First-principles data

ZnFeRhO4 in Imma / r2SCAN+U and HSE06 / electronic permittivity 5.23 / ionic permittivity 8.12 / refractive index 2.29 / birefringence 0.108 / reflectance below the gap 0.153 / electronic polarisability 10.6 Å³ per formula unit
La6WO12 in R-3, #148 / r2SCANh / electronic permittivity 4.16 / lowest optical vibration at Γ 86 cm⁻¹ / highest vibration at Γ, with the longitudinal shift 775 cm⁻¹
Y2MnFeO6 in P21/c / HSE06, on the structure from r2SCAN+U / electronic permittivity 5.00
C4H4CuN4O6 in Pmna, #53 / HSE / electronic permittivity 2.76 / refractive index 1.66 / birefringence 0.078 / reflectance below the gap 0.062 / electronic polarisability 17.2 Å³ per formula unit
Ga4AlSb5 in R3m, #160 / r2SCAN and r2SCAN+rVV10 / electronic permittivity 14.0 / ionic permittivity 1.16 / refractive index 3.74 / birefringence 0.035 / reflectance below the gap 0.334 / electronic polarisability 55.5 Å³ per formula unit
RbCaAs in P4/nmm, #129 / r2SCAN and r2SCAN+rVV10 / electronic permittivity 5.20 / ionic permittivity 5.75 / refractive index 2.28 / birefringence 0.128 / reflectance below the gap 0.152 / electronic polarisability 14.4 Å³ per formula unit
MgCo2(PO4)2 in P21/c / r2SCAN+U and HSE06 / electronic permittivity 2.69 / ionic permittivity 3.22 / refractive index 1.64 / birefringence 0.051 / reflectance below the gap 0.059 / electronic polarisability 13.8 Å³ per formula unit
La3BiO7 in Cmcm, #63 / r²SCAN / electronic permittivity 4.59 / ionic permittivity 17.3 / refractive index 2.14 / birefringence 0.024 / reflectance below the gap 0.132 / electronic polarisability 22.9 Å³ per formula unit